{"formula": "triclinic TcH3C2O2Cl2", "sg": "P-1", "xc": "r²SCAN+rVV10", "vibrational free energy (50 K) [meV/atom]": 153, "vibrational free energy (100 K) [meV/atom]": 151, "vibrational free energy (200 K) [meV/atom]": 142, "vibrational free energy (298 K) [meV/atom]": 127, "vibrational free energy (600 K) [meV/atom]": 55, "vibrational free energy (1000 K) [meV/atom]": -85}
{"formula": "Cr2F5", "sg": "C2/c", "xc": "r²SCAN+U", "vibrational free energy (50 K) [meV/atom]": 56, "vibrational free energy (100 K) [meV/atom]": 54, "vibrational free energy (200 K) [meV/atom]": 43, "vibrational free energy (298 K) [meV/atom]": 23, "vibrational free energy (600 K) [meV/atom]": -74, "vibrational free energy (1000 K) [meV/atom]": -261}
{"formula": "CaMn(SeO4)2", "sg": "I-4m2", "xc": "r²SCAN+U", "vibrational free energy (50 K) [meV/atom]": 71, "vibrational free energy (100 K) [meV/atom]": 68, "vibrational free energy (200 K) [meV/atom]": 57, "vibrational free energy (298 K) [meV/atom]": 39, "vibrational free energy (600 K) [meV/atom]": -53, "vibrational free energy (1000 K) [meV/atom]": -229}
{"formula": "tetragonal CdIn2SiAs4", "sg": "I-42m", "xc": "r²SCAN+rVV10", "vibrational free energy (50 K) [meV/atom]": 31, "vibrational free energy (100 K) [meV/atom]": 26, "vibrational free energy (200 K) [meV/atom]": 5, "vibrational free energy (298 K) [meV/atom]": -28, "vibrational free energy (600 K) [meV/atom]": -168, "vibrational free energy (1000 K) [meV/atom]": -414}